trigonal CaPtTeO6 [#149] by DFT (r2SCAN) -> mean longitudinal optical phonon energy 58 meV
trigonal bismuth triselenide (Bi2Se3) [#164] by r2SCAN+rVV10 and r2SCAN -> mean longitudinal optical phonon energy 19 meV
α-arsenic(III) selenide by r2SCAN+rVV10 and r2SCAN -> mean longitudinal optical phonon energy 22 meV
W7MoSe16 [P-6m2] by r2SCAN+rVV10 and r2SCAN -> mean longitudinal optical phonon energy 33 meV
rhombohedral LiDySe2 [#166] by DFT (r2SCAN) -> mean longitudinal optical phonon energy 32 meV
In4S3 [Pnnm] by r2SCAN+rVV10 and r2SCAN -> mean longitudinal optical phonon energy 22 meV
rhombohedral AgSiP [#160] by DFT (r2SCAN) -> mean longitudinal optical phonon energy 31 meV
trigonal Pd3V2S8 [#164] by r2SCAN+rVV10 and r2SCAN -> mean longitudinal optical phonon energy 35 meV
AsPO5 [C2/c] by DFT (r2SCAN) -> mean longitudinal optical phonon energy 83 meV
triclinic Au2SnF8 [#2] by r2SCAN+rVV10 and r2SCAN -> mean longitudinal optical phonon energy 42 meV
tetragonal Hf3SiO8 [#121] by DFT (r2SCAN) -> mean longitudinal optical phonon energy 69 meV
monoclinic Sr4AlNbO8 [#14] by DFT (r2SCAN) -> mean longitudinal optical phonon energy 52 meV